First-principles data

Calculations on a random mixed crystal of AlxIr1−xF3 (x = 0.5) in R-3c with DFT (r2SCAN) yield a formation energy of -2.7 eV atom⁻¹.
With r²SCAN+rVV10 with HSE06 band edges, we obtain for a vacancy on the Se sublattice in monoclinic Cu2HgSiTe2Se2 in C2 an unpaired electron count at charge 0 of 0.00 and an unpaired electron count at charge -1 of 1.
With r²SCAN+rVV10, we obtain for a film of Ir2Si (001) on Al (100) a separation work of 3.96 J/m^2, a minimum interfacial distance of 2.39 Å and a ΔΦ (Ir2Si relative to Al) of 0.837 eV.
With hybrid DFT (HSE06), we obtain for a vacancy on the Nb sublattice in foordite (tin niobate) an acceptor ionization energy (0/1-) of 0.71 eV, an Ec − ε(0/1-) of 1.79 eV, an ε(1-/3-) − Ev of 1.22 eV, an Ec − ε(1-/3-) of 1.29 eV, an ε(3-/5-) − Ev of 1.85 eV and an Ec − ε(3-/5-) of 0.65 eV.
Calculations on a La substitutional on Mo in D019 MoIr3 (1 out of 6) with vdW-DF-C09 yield a N(E) within ~0.4 eV of EF of 0.598 states/eV per atom.
With DFT (r2SCAN), we obtain for cubic MgTiCuPt in F-43m a ρ(300 K) of 39 μΩ cm.
With PET-OMat-S (machine-learned potential), we obtain for trigonal Mg2BeZn3Te6 in P3m1 a c44 of 15.18 GPa, a ν (Hill average) of 0.306, a polycrystalline longitudinal sound velocity of 3.669 km/s, a transverse wave speed cT in a polycrystalline solid of 1.940 km/s and a Debye temperature derived from elastic moduli of 207.8 K.
Calculations on holes in HgGa2Se2 in R-3m with HSE06 with spin–orbit coupling yield a peak τ-scaled power factor σS²/τ at room temperature of 12 ×10¹⁰ W/(m K² s), a peak τ-scaled power factor σS²/τ at 600 K of 39 ×10¹⁰ W/(m K² s) and a peak τ-scaled power factor σS²/τ at 900 K of 70 ×10¹⁰ W/(m K² s).
Calculations on trigonal Ni2Au3CuSn6 in P-31c with DFT (r2SCAN) yield a cell volume per atom of 20 A^3/atom.
Measurements on Cu2HgSnSe4 (tetragonal, I-42m) find a band gap of 0.17 eV. Calculations on orthorhombic Cu2HgSnSe4 in Pmn2_1 with CAM-B3LYP yield a theoretical max. energy gap near EF of 2.619 eV and a theoretical E_LUMO − E_HOMO of 2.619 eV.
Calculations on trigonal LiGdCu2P2 in P-3m1 with DFT (r2SCAN) yield an asymmetry parameter of the electric field gradient at Cu of 0.00, a magnitude of CQ(Cu) of 18.0 MHz, a position of the highest-frequency peak in the copper NQR spectrum of 9.02 MHz and an EFG tensor eigenvalue Vzz for P of -0.04 ×10²¹ V/m².
Calculations on a Pb substitutional on Sc in scandium orthoaluminate perovskite in Pnma (1 out of 8) with DD-r²SCANH yield a theoretical max. energy gap near EF of 3.078 eV, a theoretical E_LUMO − E_HOMO of 2.005 eV, a net magnetic moment of the simulation cell (spin only) of 1 Bohr magnetons and a largest on-site spin moment of 0.229 Bohr magnetons.